When MgSr2H6 (space group P-3m1) is calculated with DFT-HSE06, the calculated band gap is 3.72 eV. When In7Pt2Zr (space group I4/mmm) is calculated with DFT-r2SCAN, the ratio of absorption cross-section to particle volume for a small sphere suspended in water at wavelengths of 400 to 700 nm is 13 μm²/μm³ and the ratio of absorption cross-section to particle volume for a small sphere suspended in water at wavelengths of 700 to 1350 nm is 5.5 μm²/μm³. We ran DFT-r2SCAN on PbCuAgY (space group F-43m) and found that its cell volume per atom is 20.7 A^3/atom. We ran DFT-r2SCAN on MnCu3Se4 (space group P-43m) and found that its K_0 is 29 GPa. We ran DFT-r2SCAN on WSrO2N (space group Pmma) and found that its lowest principal plasma energy is 3.41 eV, its plasma frequency anisotropy ω_p,mid/ω_p,max along the principal axes is 0.87, its solar absorptivity of a planar surface is 51 %, its T_vis (daylight, 10 nm thick film) is 66 %, its plasmonic quality factor −ε_1/ε_2 at 633 nm is 0.22 and its reflectance at 633 nm is 54 %. We ran r²SCAN + SOC on Na3PSe3S (space group R3c) and found that its bandgap (r2SCAN, SOC included) is 1.68 eV. When GaTh2P (space group Cmcm) is calculated with DFT-HSE06, the calculated band gap is 0.00 eV. When K2CeAcSe4 (space group P2/m) is calculated with r²SCAN+rVV10, the Ac 5f PDOS per atom integrated over occupied states is 0.4, the band center ε_5f − E_VBM of occupied Ac states is -2.24 eV, the Se 4p PDOS per atom integrated over occupied states is 4.8 and the band center ε_4p − E_VBM of occupied Se states is -2.46 eV. When CrSrF6 (space group R-3) is calculated with r²SCAN+U, the abs(C_Q) for Cr is 38.9 MHz, the Cr NQR frequency ν_NQR (highest line) is 19.4 MHz, the V_zz at the F nucleus is 9.74 ×10²¹ V/m² and the asymmetry parameter of the electric field gradient at F is 0.27. When Ga6PtNiCo4 (space group I4/mmm) (at 10 gigapascals) is calculated with PET-OMat-S (machine-learned potential), the wavenumber of the lowest-lying optical phonon at the Brillouin zone centre (negative if imaginary) is 69.28 cm⁻¹. When Fm-3m Ag(110) on P-3m1 CaZn2As2(0001) is calculated with r²SCAN+rVV10 with HSE06 band edges (remark: this method failed a lab check: a barrier's change between two metals on one substrate), the electron barrier height is 0.766 eV and the hole barrier height is 0.448 eV. We ran DFT-r2SCAN on V2AgTlO6 (space group C2/c) and found that its average on-site IFC (Tl) is 35 N/m, its average on-site IFC (Ag) is 48 N/m, its average on-site IFC (V) is 744 N/m and its average on-site IFC (O) is 231 N/m. We ran DFT-r2SCAN on the (011) surface of LuZn2 (space group Imma) (ending in Zn over Lu) and found that its E_surf is 1.22 J m-2. When CoFeTi4 (space group P4/mmm) is calculated with DFT-r2SCAN, the maximum ρλ over the transport axes is 14.5 ×10⁻¹⁶ Ω m² and the degree of spin polarization of the current is 10 %. We ran r²SCAN+rVV10 on a film of Rh (111) [Fm-3m] on Sc2O3 (100) [Ia-3] and found that its d_min (film–substrate) is 2.06 Å and its interface dipole potential is 0.644 eV. We ran DFT-r2SCAN on AlGaAs2 (001) with a Ti overlayer and found that its interface energy per unit area is -0.68 J m-2. We ran DFT-r2SCAN on Pd3LaSi2 (space group C2/m) and found that its shortest Pd–Si bond length is 2.38 Å and its shortest La–Si bond length is 3.13 Å. When Sn2InRu (space group Cmcm) is calculated with DFT-r2SCAN, the Re ε_r at 633 nm wavelength is 13 and the Im(ε) at 633 nm is 22. We ran DFT-HSE06 on Y2GeWO8 (space group I-4m2) and found that its calculated smallest valence-to-conduction band separation at the same k-point is 4.29 eV. In the lab, KF (Fm-3m) shows a band gap of 11.0 eV (rock-salt, approximate). We ran GW (G0W0@PBE) on rock-salt KF and found that its calculated band gap is 9.85 eV. We ran DFT-r2SCAN on Y2ScCBi (space group P4/mmm) and found that its CIELAB lightness L* is 64, its CIELAB a* is 5, its yellowness (b*) is 0.00 and its CIE 1976 a,b chroma is 5. We ran DFT-r2SCAN on Ga3Ir2La3 (space group Cmcm) and found that its cell volume per atom is 23.0 A^3/atom. When Cu substituting for Pt in ZnPt4La (space group F-43m) (on 1 of 16 sublattice sites) is calculated with DFT-PBEsol, the electronic DOS in a window of about ±0.4 eV centered on the Fermi energy is 0.383 states/eV per atom. When NiGeO3 (space group R-3) is calculated with r²SCAN+U+rVV10, the magnetization M is 0.00 Bohr magnetons per atom. When Ce on Hf's site in amorphous HfSiO4 is calculated with DFT-HSE06 (remark: this method failed its lab check; a learned potential made the glass), the site-to-site spread (1σ) of the (+1/0) transition level above the valence band maximum is 0.19 eV and the site-to-site spread (1σ) of the (0/-1) transition level above the valence band maximum is 0.20 eV. When PdCoBaSb2 (space group P4/nmm) is calculated with DFT-r2SCAN, the electronic density of states at the Fermi level N(E_F) is 0.44 per eV per atom. When C12H13ClN2O4 (space group P2_1) is calculated with r²SCAN+rVV10, the ΔE_hull is 198 meV per atom, the cohesive energy per atom is 4.90 eV/atom and the density is 1.53 g/cm^3. We ran r²SCAN+U on CoSrLiF6 (space group P2_1/c) and found that its ΔE_hull is 0.0 meV per atom and its density is 3.80 g/cm^3. When CuSiO3 (space group P-1) is calculated with r²SCAN+U (remark: the magnetic order is undecided), the magnetization M is 0.00 Bohr magnetons per atom. We ran DFT-PBEsol on MoP2 (space group C2/m) ((001) in-plane biaxial strain of -1.5%) and found that its electronic DOS in a window of about ±0.2 eV centered on the Fermi energy is 0.204 states/eV per atom, its energy relative to the unstrained structure is 7.849 meV per atom and its mean biaxial stress (tension positive) is -6.086 GPa. We ran DFT-r2SCAN on Ni3Ga2Ge (space group P6/mmm) and found that its magnetization M is 0.00 Bohr magnetons per atom. When TiCaO3 (orthorhombic perovskite, Pnma) is measured, the smallest direct gap is 3.5 eV (Gamma-Gamma, approximate). When TiCaO3 (space group P4mm) is calculated with DFT-r2SCAN, the calculated smallest valence-to-conduction band separation at the same k-point is 3.31 eV.